C4 Mo1 V3 (space group Pmm2) by DFT (r2SCAN) -> conventional cell volume (8 atoms) 93.46 Å³
Al1 B4 Ga1 N6 (space group Pm) by DFT (r2SCAN) -> conventional cell volume 90.29 Å³, number of formula units Z 1
ScAlO3 (space group R3c) by WC -> conventional cell volume (hexagonal axes) 294.0 Å³, number of atoms in the cell 30, volume per atom 9.802 Å³
Ge3Si2C (space group I-4m2) by MACE-MPA-0 (machine-learned potential) -> conventional cell volume (Z = 2) 214.1 Å³, volume per atom 17.84 Å³
Ba4 Hf3 O10 (space group I4/mmm) by DFT (r2SCAN) -> conventional cell volume 525.8 Å³, number of formula units Z 2, volume per atom 15.46 Å³
sulvanite (Cu3VS4) by DFT (r2SCAN) -> conventional cell volume 155.3 Å³, number of formula units Z 1, volume per atom 19.41 Å³
NaIO3 (sodium iodate) (space group Pnma) by DFT (PBE) -> conventional cell volume 318.8 Å³, number of formula units Z 4
Br2 Cl1 I3 K1 Rb1 Zr1 (space group P1) by hybrid DFT (HSE06) -> conventional cell volume 364.8 Å³, number of formula units Z 1, volume per atom 40.54 Å³
Ba1 Cr1 Cu1 Se3 (space group P21/m) by DFT (r2SCAN) -> conventional cell volume 280.2 Å³, number of formula units Z 2, volume per atom 23.35 Å³
Sc2SbP (space group P63/mmc) by DFT (LDA) -> conventional cell volume (8 atoms) 164.5 Å³, volume per atom 20.56 Å³
Sc1 Te3 (space group Cmcm) by r²SCAN+rVV10 -> conventional cell volume (Z = 4) 448.0 Å³
Bi1 In2 La1 O6 (space group P-6m2) by DFT (PBEsol) -> conventional cell volume (20 atoms) 306.6 Å³
Bi1 Li3 O4 (space group I-43m) by DFT (LDA) -> conventional cell volume (Z = 8) 633.4 Å³
ferroelectric perovskite cadmium titanate (space group Pna21) by HSEsol -> conventional cell volume 213.4 Å³, number of formula units Z 4
BaMgF4 (space group Cmcm) by vdW-DF2 -> conventional cell volume (Z = 4) 363.7 Å³
Mg3 Sc2 Y3 (space group Immm) by DFT (r2SCAN) -> conventional cell volume (16 atoms) 433.1 Å³
Cu1 V2 (space group P-3m1) by PET-OMat-S (machine-learned potential) -> conventional cell volume (Z = 2) 78.16 Å³
Sn5S2Se3 (space group R-3m) by DFT (r2SCAN) -> conventional cell volume (hexagonal axes, 30 atoms) 784.1 Å³
L12 lanthanum tristannide (space group Pm-3m) by r²SCAN+rVV10 -> conventional cell volume (4 atoms) 108.8 Å³
Au3 Ru1 (space group P-6m2) by SevenNet-0 (machine-learned potential) -> conventional cell volume 66.48 Å³, number of atoms in the cell 4
C16H12N8Se2 (space group P-1) by r²SCAN+D3(BJ)-ATM -> conventional cell volume (38 atoms) 404.6 Å³
Au2 Rh1 Ti1 (space group Pmmn) by DFT (r2SCAN) -> conventional cell volume (Z = 2) 126.6 Å³, volume per atom 15.83 Å³
Ba2 Mn1 O6 Tc1 (space group R-3m) by r²SCAN+U -> conventional cell volume (hexagonal axes) 1598 Å³, number of formula units Z 12, volume per atom 13.32 Å³
Fe1 Hf2 In1 (space group P4/mmm) by DFT (r2SCAN) (remark: doubtful: it relaxed to a cell whose proportions differ from the given one's by over 8%) -> conventional cell volume 75.08 Å³, number of atoms in the cell 4, volume per atom 18.77 Å³